{"formula": "As₂CdHg₄I₄", "sg": "P2₁, #4", "xc": "r2SCAN+rVV10", "nearest-neighbour bond length d(Hg–As) [Å]": 2.51, "nearest-neighbour bond length d(Cd–I) [Å]": 2.78}
{"formula": "CsKPtH2", "sg": "R3m", "xc": "r2SCAN+rVV10", "nearest-neighbour bond length d(Pt–H) [Å]": 1.64, "nearest-neighbour bond length d(K–H) [Å]": 2.75, "nearest-neighbour bond length d(Cs–H) [Å]": 2.89}
{"formula": "Ca₂GePt₆", "sg": "C2/m, #12", "xc": "r2SCAN", "nearest-neighbour bond length d(Pt–Ge) [Å]": 2.47, "nearest-neighbour bond length d(Ca–Pt) [Å]": 2.95}
{"formula": "Cu₂Fe₃O₂₄P₆Sn", "sg": "P1, #1", "xc": "r2SCAN+U", "nearest-neighbour bond length d(P–O) [Å]": 1.51, "nearest-neighbour bond length d(Fe–O) [Å]": 1.90, "nearest-neighbour bond length d(Sn–O) [Å]": 1.98, "nearest-neighbour bond length d(Cu–O) [Å]": 1.99}
{"formula": "K2B4O5(OH)4", "sg": "Pbcn", "xc": "r2SCAN", "nearest-neighbour bond length d(H–O) [Å]": 0.98, "nearest-neighbour bond length d(B–O) [Å]": 1.37, "nearest-neighbour bond length d(K–O) [Å]": 2.71}
{"formula": "Au₆Cu₅Pd", "sg": "Immm, #71", "xc": "r2SCAN", "nearest-neighbour bond length d(Cu–Au) [Å]": 2.65, "nearest-neighbour bond length d(Pd–Au) [Å]": 2.78}
{"formula": "CaCu₁₂", "sg": "I4/mmm, #139", "xc": "r2SCAN", "shortest Cu–Cu distance [Å]": 2.40, "nearest-neighbour bond length d(Ca–Cu) [Å]": 2.99}
{"formula": "C15H20BrNO3", "sg": "P21", "xc": "r2SCAN+rVV10", "nearest-neighbour bond length d(C–Br) [Å]": 1.90}